Simulation summary

## fluorite-type PtSn₂
optB88-vdW results
unit cell volume: 281.5 Å³
number of formula units Z: 4
volume per atom: 23.45 Å³

## Ni3Pb2 (R-3m)
DFT (LDA) results
unit cell volume (hexagonal axes): 467.2 Å³
number of formula units Z: 6
volume per atom: 15.57 Å³